Task: estimate the DFT-PBEsol result for Cr2Co5NiS8 in I-4m2.
Answer: unit cell volume (32 atoms) 515.6 Å³

Task: estimate the DFT (LDA) result for GeS in F-43m.
Answer: unit cell volume 207.5 Å³ and number of formula units Z 4

Q: What does DFT-PBE give for AgCuAl in I4mm?
A: The unit cell volume (Z = 2) is 88.80 Å³.

Task: estimate the optB88-vdW result for Y2Pt2Au in Immm.
Answer: unit cell volume (Z = 2) 214.8 Å³

Q: What does r²SCAN+U+rVV10 give for Cu(CO2)(BF4) in C2?
A: The unit cell volume is 277.2 Å³ and the number of formula units Z is 2.

Task: estimate the r²SCAN+rVV10 result for Cs3PaU2As6 in C2/m.
Answer: unit cell volume 783.6 Å³ and number of formula units Z 2

Task: estimate the DFT-PBEsol result for UPdSb in P6_3/mmc (remark: doubtful: this method may have relaxed the cell to another structure than the given one).
Answer: unit cell volume (Z = 2) 119.3 Å³

Task: estimate the OFR2 result for Pd3Ag2Sb in Cmmm.
Answer: unit cell volume (12 atoms) 196.6 Å³ and volume per atom 16.38 Å³

Task: estimate the DFT-PBEsol result for WMo10 in C2/m.
Answer: unit cell volume 337.9 Å³, number of atoms in the cell 22 and volume per atom 15.36 Å³

Task: estimate the r²SCAN+rVV10 result for ZnIn2Cl4 in P21/m.
Answer: unit cell volume 386.1 Å³ and number of formula units Z 2

Task: estimate the PET-OMat-S (machine-learned potential) result for CaMgAsBr in Pmm2.
Answer: unit cell volume 133.4 Å³, number of atoms in the cell 4 and volume per atom 33.36 Å³

Task: estimate the DFT (r2SCAN) result for BaSrPdPt in Amm2.
Answer: unit cell volume 226.5 Å³, number of formula units Z 2 and volume per atom 28.31 Å³

Q: What does PET-OMAD-S (machine-learned potential) give for TlAlNP in R3m?
A: The unit cell volume (hexagonal axes) is 205.7 Å³ and the number of atoms in the cell is 12.

Q: What does hybrid DFT (HSE06) give for Ti3Ru4Zn in R-3m?
A: The unit cell volume (hexagonal axes) is 335.0 Å³ and the number of atoms in the cell is 24.

Task: estimate the DFT (r2SCAN) result for barium monoxide in F-43m.
Answer: unit cell volume 207.7 Å³ and number of atoms in the cell 8

Q: What does SOGGA give for PtAuAg2 in P-6m2?
A: The unit cell volume (4 atoms) is 63.74 Å³ and the volume per atom is 15.93 Å³.